monoclinic TaHg3ClF5 (space group No. 8) by r2SCAN+rVV10 → magnetic moment 0.00 μB per formula unit
hexagonal Ga5V6 (space group No. 194) by DFT-r2SCAN → net magnetic moment 0.41 μB per formula unit
Sr2Ho3Te6 (space group C2/m) by DFT-r2SCAN (remark: 4f moments left out) → total magnetic moment per formula unit 0.00 μB
tetragonal Pb2Tm2Ca4CO (space group No. 123) by revTPSS (remark: 4f moments left out) → magnetic moment 0.00 μB per formula unit
trigonal NbTa2S6 (space group No. 162) by vdW-DF-cx → net moment per formula unit 0.00 μB
rhombohedral Nb2CaBaO6 (space group No. 155) by DFT-r2SCAN → total spin moment 0.00 μB/formula unit
cubic Zn2AuRh (space group No. 225) by DFT-r2SCAN → net moment per formula unit 0.00 μB
tetragonal AlFeTc (space group No. 107) by DFT-r2SCAN → total spin moment 0.00 μB per formula unit
trigonal SnBi4Te7 (space group No. 156) by r2SCAN+rVV10 → total spin moment per formula unit 0.00 μB
hexagonal Al2RhY6 (space group No. 189) by DFT-r2SCAN → net magnetic moment per f.u. 2.51 μB
Nb3C2Se2 (space group P63mc) by r2SCAN+rVV10 → total magnetic moment 0.00 μB per formula unit
MoNi4Cu2 (space group Cmmm) by DFT-r2SCAN → magnetic moment 0.30 μB per formula unit